Simulation summary

Formula & Space group & Case & Functional & Remark & (0/-) charge transition level above the VBM [eV] & (0/-) charge transition level below the CBM [eV] \\
\hline
Li$_{3}$AlF$_{6}$ (lithium hexafluoroaluminate) & Pna2$_{1}$, #33 & Be at the Al position (BeAl) & HSE06 & further charges may be stable & 1.79 & 8.91 \\